Calculated properties

compound, symmetry, system, theory, remark, result
LaRhIrP₂, P4/nmm, -, r²SCAN, -, reflectance at 450 nm 39 %; reflectance at 550 nm 42 %; reflectance at 633 nm 47 %; reflectance at 650 nm 48 %
hR24-WB₃, -, -, r²SCAN, -, wavelength at the reflectance minimum 730 nm; reflectance at the dip minimum 39 %
CaNdAlO₄, Cmcm, -, HSE06, 4f levels left out, calculated band-gap energy 4.69 eV
ZnAgGaSe₂S, P1, -, PET-OMat-S (machine-learned potential), -, bulk modulus 54 GPa
YZr₂Ga₆, P6/mmm, -, r²SCAN, "metallic, and in good metals electrons carry most of the heat", K/G 1.46; longitudinal elastic wave velocity (v_l) 5.40 km s⁻¹; shear-wave speed c_s 3.23 km s⁻¹; average sound speed v_avg 3.57 km s⁻¹; Debye temperature 401 K; minimum lattice contribution to the thermal conductivity 0.94 W/m-K
MgAl₅, Amm2, -, r²SCAN, -, average atomic basin volume of magnesium from Bader analysis 6.1 Å3; average atomic basin volume of aluminum from Bader analysis 19.0 Å3
CaVO₂, R3̄m, -, r²SCAN+U+rVV10, -, formation enthalpy -2.73 eV atom⁻¹
Ag6Te2Se, C2/m, -, r²SCAN, -, CIE L* 64; colour parameter a* 0.00; color parameter b* 2; CIELAB chroma 2
La3IrIn3Si2, P-62m, -, r²SCAN, -, free-carrier plasma frequency 2.39 eV; rms electron group velocity at E_F 4.49 ×10⁵ m/s; λ × ρ_0 39.5 ×10⁻¹⁶ Ω m²; minimum plasma frequency 2.02 eV; maximum plasma energy ħω_p 3.00 eV; best-axis ρλ 23.0 ×10⁻¹⁶ Ω m²
SrGaB2O6, R-3, +0.5% biaxial strain in the (0001) plane, r²SCAN+D4, -, V/N 11.3 Å³ per atom
BaNiPdP4, I-4m2, -0.5% uniaxial strain along [100], r²SCAN+rVV10, -, density of states within about 0.2 eV of the Fermi energy 0.348 states/eV per atom; E_strained − E_unstrained -0.098 meV/atom; uniaxial tensile stress (negative in compression) 0.125 GPa
Zr₂ZnAl, I4/mmm, -, r²SCAN, -, imaginary dielectric function ε_2 (interband only) at 0.5 eV 56; imaginary dielectric function ε_2 (interband only) at 0.75 eV 51; imaginary dielectric function ε_2 (interband only) at 1 eV 30; imaginary dielectric function ε_2 (interband only) at 1.25 eV 21; imaginary dielectric function ε_2 (interband only) at 1.5 eV 20; imaginary dielectric function ε_2 (interband only) at 2 eV 16
YCoNiP2, I-4m2, -, r²SCAN, -, principal component of the electric field gradient at the yttrium site -1.38 ×10²¹ V/m²; η of the EFG at Y 0.00; principal component of the electric field gradient at the cobalt site -6.19 ×10²¹ V/m²; η of the EFG at Co 0.00; absolute value of eQV_zz/h at the cobalt nucleus 62.8 MHz; highest ν_NQR(Co) 13.5 MHz
Sn₅S₂SeTe₂, R3̄m, -, PBEsol, -, V/N 27.0 Å³ per atom
In₂Cr₃F₈, P1̄, -, r²SCAN+U+rVV10, -, electron effective mass 1.50 m₀
Rb3TlI4, I4/mmm, -, r²SCAN+rVV10, -, rubidium 4p occupation number per atom 6.0; occupied Rb 4p band center relative to the valence band maximum -9.95 eV; thallium 6s occupation number per atom 2.0; occupied Tl 6s band center relative to the valence band maximum -3.95 eV; thallium 6p occupation number per atom 0.9; iodine 5p occupation number per atom 5.6